Q: What does r2SCAN+U and HSE06 give for Ga2 Ge1 Ni1 O6 [C2/c]?
A: The electronic permittivity is 3.74, the ionic permittivity is 6.21, the refractive index is 1.93, the birefringence is 0.044, the reflectance below the gap is 0.101 and the electronic polarisability is 11.8 Å³ per formula unit.

Q: What does HSE06 hybrid DFT give for Ba6 Nd2 O17 Ti4 [P6_3/mmc]?
A: The electronic permittivity is 3.91, the refractive index is 1.98, the birefringence is 0.049, the reflectance below the gap is 0.108 and the electronic polarisability is 55.5 Å³ per formula unit.

Q: What does r2SCAN meta-GGA give for Cu2 Mg1 Rh4 S8 [R-3m]?
A: The electronic permittivity is 15.1, the ionic permittivity is 5.98, the refractive index is 3.89, the birefringence is 0.056, the reflectance below the gap is 0.349 and the electronic polarisability is 48.8 Å³ per formula unit.

Task: estimate the r2SCAN meta-GGA result for Ba2 Cu5 La1 S6 [C2/m].
Answer: electronic permittivity 7.19, ionic permittivity 7.80, refractive index 2.68, birefringence 0.166, reflectance below the gap 0.209 and electronic polarisability 47.0 Å³ per formula unit